DFT results

orthorhombic HfZrCr6N8 (Fmmm)
functional: PBEsol
remark: not the ground state
magnetic moment per formula unit: 15.45 μB

NaAlGeO4 (I-4)
functional: HSE06
magnetic moment: 0.00 μB/formula unit

LiZnGaO3 (Cmc21)
functional: HSE06
net magnetic moment: 0.00 μB/formula unit

tetragonal Au3InSb2 (I4/mmm)
functional: r2SCAN
total spin moment: 0.00 μB per formula unit

orthorhombic Fe3CoNi8 (Cmmm)
functional: r²SCAN+rVV10
remark: another spin order may be lower
total spin moment: 16.55 μB per formula unit

CdCo2B2O7 (R3c)
functional: r2SCAN
remark: another spin order may be lower
total magnetic moment per formula unit: 0.70 μB

CsHgI3 (P21/c)
functional: r²SCAN+rVV10
total spin moment: 0.00 μB per formula unit

rhombohedral TiBiFe2O6 (R3)
functional: PBEsol
magnetic moment: 0.13 μB/formula unit

hexagonal LaNi2Be3Al6 (P6/mmm)
functional: PBE
total spin moment: 0.00 μB per formula unit

orthorhombic EuPdCd (Pnma)
functional: r2SCAN
net magnetic moment: 7.1 μB per formula unit

trigonal Ta4CuC (P-3m1)
functional: r2SCAN
net magnetic moment: 0.00 μB per formula unit

triclinic AlRuSi14N32 (P1)
functional: r2SCAN
total spin moment: 0.00 μB per formula unit

Ba2MgTe3 (Pnma)
functional: r2SCAN
total magnetic moment: 0.00 μB per formula unit

monoclinic HfNb3Se2 (Cm)
functional: r2SCAN
total spin moment per formula unit: 0.00 μB

Mn2Au (Cmcm)
functional: WC
net magnetic moment: 0.00 μB per formula unit

tetragonal EuFeGe3 (I4mm)
functional: HSE06
remark: another spin order may be lower
total spin moment: 9.06 μB per formula unit